Ba3CoO5 in I4/mcm by r²SCAN+U → n-type DOS effective mass 5.6 mₑ, conduction-band effective DOS at 300 K 3.4e+20 cm⁻³, gap to the next-higher conduction band in the same spin channel 0.00 eV, hole effective mass m_h* 1.5 mₑ, hole density-of-states effective mass 6.6 mₑ, N_v at 300 K 4.3e+20 cm⁻³
Ac2NdCs3Te6 in C2/m, No. 12 by r²SCAN+rVV10 → n-type DOS effective mass 1.2 mₑ, conduction-band effective DOS at 300 K 3.3e+19 cm⁻³, energy difference between the first and second conduction bands 0.25 eV, hole effective mass m_h* 0.83 mₑ, hole density-of-states effective mass 1.4 mₑ, N_v at 300 K 4.3e+19 cm⁻³
C36H26N8 in P-1, No. 2 by r²SCAN+rVV10 → n-type DOS effective mass 2.2 mₑ, conduction-band effective DOS at 300 K 8.1e+19 cm⁻³, energy difference between the first and second conduction bands 0.87 eV, hole effective mass m_h* 1.2 mₑ, hole density-of-states effective mass 1.8 mₑ, N_v at 300 K 6.2e+19 cm⁻³
Sr6ScAl(BO3)6 in R-3 by DFT-r2SCAN → n-type DOS effective mass 25 mₑ, conduction-band effective DOS at 300 K 3.2e+21 cm⁻³, energy difference between the first and second conduction bands 0.00 eV, hole effective mass m_h* 17 mₑ, hole density-of-states effective mass 20 mₑ, N_v at 300 K 2.2e+21 cm⁻³
C14H17N5 in P-1, No. 2 by r²SCAN+rVV10 → n-type DOS effective mass 2.2 mₑ, conduction-band effective DOS at 300 K 8.4e+19 cm⁻³, energy difference between the first and second conduction bands 0.00 eV, hole effective mass m_h* 14 mₑ, hole density-of-states effective mass 8.9 mₑ, N_v at 300 K 6.7e+20 cm⁻³
Cu2LaO4 in C2/c, No. 15 by DFT-r2SCAN → n-type DOS effective mass 1.9 mₑ, conduction-band effective DOS at 300 K 6.5e+19 cm⁻³, gap to the next-higher conduction band in the same spin channel 0.45 eV, hole effective mass m_h* 4.4 mₑ, hole density-of-states effective mass 5.4 mₑ, N_v at 300 K 3.1e+20 cm⁻³
WZrCa2O6 in P21/c, No. 14 by r²SCAN+U → n-type DOS effective mass 2.9 mₑ, conduction-band effective DOS at 300 K 1.3e+20 cm⁻³, gap to the next-higher conduction band in the same spin channel 0.04 eV, hole effective mass m_h* 5.3 mₑ, hole density-of-states effective mass 10 mₑ, N_v at 300 K 8.1e+20 cm⁻³
Sr3K2Si3O10 in C2/c, No. 15 by DFT-r2SCAN → n-type DOS effective mass 0.45 mₑ, conduction-band effective DOS at 300 K 7.5e+18 cm⁻³, energy difference between the first and second conduction bands 1.25 eV, hole effective mass m_h* 4.5 mₑ, hole density-of-states effective mass 4.8 mₑ, N_v at 300 K 2.6e+20 cm⁻³
Ti3Pt4Bi2Sb2 in I-42m by DFT-r2SCAN → n-type DOS effective mass 0.59 mₑ, conduction-band effective DOS at 300 K 1.1e+19 cm⁻³, energy difference between the first and second conduction bands 0.04 eV, hole effective mass m_h* 0.62 mₑ, hole density-of-states effective mass 1.9 mₑ, N_v at 300 K 6.4e+19 cm⁻³
clinopyroxene FeCaGe2O6 by r²SCAN+U → n-type DOS effective mass 0.41 mₑ, conduction-band effective DOS at 300 K 6.5e+18 cm⁻³, gap to the next-higher conduction band in the same spin channel 1.43 eV, hole effective mass m_h* 26 mₑ, hole density-of-states effective mass 13 mₑ, N_v at 300 K 1.2e+21 cm⁻³
CoSiO3 orthopyroxene by r²SCAN+U → n-type DOS effective mass 25 mₑ, conduction-band effective DOS at 300 K 3.2e+21 cm⁻³, gap to the next-higher conduction band in the same spin channel 0.00 eV, hole effective mass m_h* 29 mₑ, hole density-of-states effective mass 13 mₑ, N_v at 300 K 1.1e+21 cm⁻³
InKSi2O6 in C2/c, No. 15 by DFT-r2SCAN → n-type DOS effective mass 0.45 mₑ, conduction-band effective DOS at 300 K 7.7e+18 cm⁻³, energy difference between the first and second conduction bands 2.13 eV, hole effective mass m_h* 5.5 mₑ, hole density-of-states effective mass 9.5 mₑ, N_v at 300 K 7.4e+20 cm⁻³
NpSr2Se4 in Pbam, No. 55 by r²SCAN+rVV10 → n-type DOS effective mass 13 mₑ, conduction-band effective DOS at 300 K 1.2e+21 cm⁻³, gap to the next-higher conduction band in the same spin channel 0.00 eV, hole effective mass m_h* 3.5 mₑ, hole density-of-states effective mass 3.3 mₑ, N_v at 300 K 1.5e+20 cm⁻³
MoFeO4F in P4/nmm, No. 129 by r²SCAN+U → n-type DOS effective mass 11 mₑ, conduction-band effective DOS at 300 K 8.9e+20 cm⁻³, gap to the next-higher conduction band in the same spin channel 0.13 eV, hole effective mass m_h* 2.0 mₑ, hole density-of-states effective mass 2.0 mₑ, N_v at 300 K 7.2e+19 cm⁻³
CaSO4 in I41/amd by DFT-r2SCAN → n-type DOS effective mass 0.57 mₑ, conduction-band effective DOS at 300 K 1.1e+19 cm⁻³, energy difference between the first and second conduction bands 0.64 eV, hole effective mass m_h* 3.8 mₑ, hole density-of-states effective mass 4.7 mₑ, N_v at 300 K 2.5e+20 cm⁻³
SrP2 in P21/c, No. 14 by DFT-r2SCAN → n-type DOS effective mass 0.65 mₑ, conduction-band effective DOS at 300 K 1.3e+19 cm⁻³, energy difference between the first and second conduction bands 0.19 eV, hole effective mass m_h* 0.89 mₑ, hole density-of-states effective mass 1.4 mₑ, N_v at 300 K 4.3e+19 cm⁻³
Cs3RbTe2O6 in P-3m1, No. 164 by r²SCAN+rVV10 → n-type DOS effective mass 2.5 mₑ, conduction-band effective DOS at 300 K 9.8e+19 cm⁻³, energy difference between the first and second conduction bands 0.69 eV, hole effective mass m_h* 4.6 mₑ, hole density-of-states effective mass 9.9 mₑ, N_v at 300 K 7.8e+20 cm⁻³
Cu2CsBr3 in Cmcm, No. 63 by r²SCAN+rVV10 → n-type DOS effective mass 0.35 mₑ, conduction-band effective DOS at 300 K 5.1e+18 cm⁻³, energy difference between the first and second conduction bands 1.58 eV, hole effective mass m_h* 2.8 mₑ, hole density-of-states effective mass 2.4 mₑ, N_v at 300 K 9.5e+19 cm⁻³
TlCuS2O8 in P-3, No. 147 by DFT-r2SCAN → n-type DOS effective mass 13 mₑ, conduction-band effective DOS at 300 K 1.2e+21 cm⁻³, gap to the next-higher conduction band in the same spin channel 0.00 eV, energy distance to the bottom of the conduction band of opposite spin 4.64 eV, hole effective mass m_h* 2.4 mₑ, hole density-of-states effective mass 2.7 mₑ
CoSc2O4 in Fd-3m by r²SCAN+U → n-type DOS effective mass 12 mₑ, conduction-band effective DOS at 300 K 9.9e+20 cm⁻³, gap to the next-higher conduction band in the same spin channel 0.00 eV, hole effective mass m_h* 3.2 mₑ, hole density-of-states effective mass 5.4 mₑ, N_v at 300 K 3.2e+20 cm⁻³
CH3CoNa3O7P2 in P21/m, No. 11 by r²SCAN+rVV10 → n-type DOS effective mass 22 mₑ, conduction-band effective DOS at 300 K 2.7e+21 cm⁻³, gap to the next-higher conduction band in the same spin channel 0.83 eV, hole effective mass m_h* 26 mₑ, hole density-of-states effective mass 19 mₑ, N_v at 300 K 2e+21 cm⁻³
Na2CrF8 in C2/m by DFT-r2SCAN → n-type DOS effective mass 16 mₑ, gap to the next-higher conduction band in the same spin channel 0.01 eV, hole effective mass m_h* 21 mₑ, hole density-of-states effective mass 14 mₑ, N_v at 300 K 1.3e+21 cm⁻³
Ba3SiSe5 in Pnma, No. 62 by r²SCAN+rVV10 → n-type DOS effective mass 1.6 mₑ, conduction-band effective DOS at 300 K 4.9e+19 cm⁻³, energy difference between the first and second conduction bands 0.00 eV, hole effective mass m_h* 1.7 mₑ, hole density-of-states effective mass 2.3 mₑ, N_v at 300 K 8.9e+19 cm⁻³
ordered Cd0.5Zn0.5S in P3m1, No. 156 by DFT-r2SCAN → n-type DOS effective mass 0.18 mₑ, conduction-band effective DOS at 300 K 1.9e+18 cm⁻³, energy difference between the first and second conduction bands 1.48 eV, hole effective mass m_h* 1.2 mₑ, hole density-of-states effective mass 1.9 mₑ, N_v at 300 K 6.5e+19 cm⁻³